Simulation summary

rMS-RPBEl run on Bi3GaO [Pm-3m] finished: volume of the conventional unit cell = 122.1 Å³, number of formula units Z = 1
rev-vdW-DF2 run on CsCl-type CdLa [Pm-3m] finished: volume of the conventional unit cell (Z = 1) = 59.29 Å³
SCAN+rVV10 run on MgGeZnSe3 [P3m1] finished: volume of the unit cell = 122.1 Å³, number of formula units Z = 1, volume per atom = 20.35 Å³
r²SCAN run on SnHPO3 [C2/m] finished: unit cell volume (24 atoms) = 395.8 Å³